| crystal | symmetry | system | theory | result |
|---|---|---|---|---|
| Li2O (111) covered by Ag (111) | - | - | r2SCAN+rVV10 | interfacial separation 2.60 Å |
| C8H4O4Sn | C2, no. 5 | (1 0 -1)-oriented surface, O-terminated, with HO beneath, from the bulk band edges | r2SCAN+rVV10 | CBM depth below vacuum 3.8 eV |